First-principles data

| crystal | symmetry | system | method | result |
|---|---|---|---|---|
| orthorhombic La2Pd2Si | No. 71 | - | r2SCAN meta-GGA | per-atom electron population of the occupied Si(3p) states 3.0; occupied Si 3p band center relative to the Fermi level -2.44 eV |
| MgPdAgGa | F-43m | (110) surface, ending in MgPdAgGa over MgPdAgGa | r2SCAN meta-GGA | tensile surface stress τ averaged over in-plane directions 2.0 N/m |
| Y2Ga3Al3 | R-3m | - | r2SCAN meta-GGA | mean Bader charge on yttrium atoms 1.44 e; mean Bader charge on gallium atoms -0.65 e; mean Bader charge on aluminum atoms -0.31 e |
| rhombohedral zinc tin trioxide (ZnSnO3) | No. 148 | using the ZnTiO3 cell parameters | DFT (PBEsol) | mean nearest-neighbour (NN) spacing 1.956 angstrom; average nearest-neighbor distance at the 6-coordinate Sn site 2.033 angstrom |